DFT results

* Cs6Sc8O15 (space group C2/m): DFT-LDA unit cell volume (58 atoms) 914.7 Å³
* SnIn4Te7 (space group P-3m1): vdW-DF2 unit cell volume 436.4 Å³, number of atoms in the cell 12
* SrAl2SnO6 (space group P-3m1): vdW-DF3-opt2 unit cell volume (10 atoms) 121.9 Å³, volume per atom 12.19 Å³
* K4MnO3I2 (space group P2_1/m): DFT (r2SCAN) unit cell volume (20 atoms) 612.0 Å³
* Zr3SiO8 (space group Amm2): DFT-LDA unit cell volume 249.4 Å³, number of atoms in the cell 24
* Ni2V2O7 (space group C2/c): PBEsol0 (remark: not the ground state) unit cell volume (Z = 4) 565.1 Å³
* Li2MnTa3O8 (space group R3m): SevenNet-l3i5 (machine-learned potential) unit cell volume (hexagonal axes) 499.1 Å³, number of atoms in the cell 42, volume per atom 11.88 Å³
* LuS2 (space group Immm): DFT (r2SCAN) unit cell volume (12 atoms) 255.8 Å³
* Ag3AuIn8 (space group Ibam): hybrid DFT (HSE06) unit cell volume 1089 Å³, number of formula units Z 4
* LiGaF4 (space group Cmmm): DFT (r2SCAN) unit cell volume (Z = 2) 124.2 Å³
* Co3PdNi2 (space group Amm2): DFT (PBEsol) unit cell volume (12 atoms) 134.6 Å³
* CuBe2AlTe4 (space group I-42m): HSE06+D3 unit cell volume 379.5 Å³, number of formula units Z 2, volume per atom 23.72 Å³
* In4P2AsSb (space group Cm): PET-OMAD-S (machine-learned potential) unit cell volume 450.7 Å³, number of formula units Z 2, volume per atom 28.17 Å³
* PtSi4C4Sn (space group P3m1): r2SCAN-L unit cell volume (10 atoms) 128.0 Å³, volume per atom 12.80 Å³
* Zn3HgSe4 (space group Cm): MACE-MPA-0 (machine-learned potential) unit cell volume (16 atoms) 406.7 Å³
* beta-SbO2: DFT (PBEsol) unit cell volume 306.2 Å³, number of atoms in the cell 24, volume per atom 12.76 Å³
* NaP2BiSe6 (space group P2_1): DFT (PBE) unit cell volume 536.4 Å³, number of formula units Z 2
* SnGeSb4Se8 (space group Cm): DFT (PBE) unit cell volume 819.0 Å³, number of atoms in the cell 28
* KYS2 (space group R-3m): r2SCAN+rVV10 unit cell volume (hexagonal axes, Z = 3) 305.9 Å³
* In3GaPSb3 (space group Amm2): hybrid DFT (HSE06) unit cell volume 498.5 Å³, number of formula units Z 2
* Na4Bi3 (space group Pmmm): vdW-DF3-opt2 unit cell volume 394.2 Å³, number of formula units Z 2, volume per atom 28.16 Å³
* Ra2ZnN2 (space group I4/mmm): r2SCAN+rVV10 unit cell volume (10 atoms) 240.0 Å³, volume per atom 24.00 Å³
* Ti4Co16Cu3Ni (space group P-43m): DFT (PBEsol) unit cell volume 274.9 Å³, number of formula units Z 1
* PuIr3B2 (space group P6/mmm): DFT (PBEsol) unit cell volume 79.07 Å³, number of atoms in the cell 6